SrMg3(P2O7)2 (P2_1/c, No. 14) | r2SCAN shifted to the HSE06 gap | direct absorption onset at α = 1 μm⁻¹: 8.18 eV | computed absorption edge offset above Eg: 0.88 eV | direct absorption onset at α = 10 μm⁻¹: 9.16 eV | direct absorption coefficient at 589 nm: 0.00 per μm | η_max of an ideal 0.5 μm thick solar cell (direct transitions only): 0.0 %
Pb2SeTe (Cm, No. 8) | r2SCAN-L (remark: doubtful: it includes the strain energy of another functional's geometry) | E_f: -0.5 eV atom⁻¹
Y4PI5 (C2/m, No. 12) | r2SCAN+rVV10 | plasma frequency: 1.82 eV | Fermi-surface rms average of vF: 3.70 ×10⁵ m/s | product of electrical resistivity ρ and carrier mean free path λ: 64.1 ×10⁻¹⁶ Ω m² | smallest intraband plasma frequency: 0.64 eV | largest principal value of ωp: 2.97 eV | product of resistivity and electron mean free path along the most favourable axis: 26.6 ×10⁻¹⁶ Ω m²
MgMnNi4Au2N2 (I4/mmm, No. 139) | DFT (PBEsol) (remark: not the ground state) | DOS within ~0.2 eV of EF: 0.561 states/eV per atom | spin polarization near the Fermi level: -6.05 % | largest on-site spin moment: 2.780 μ_B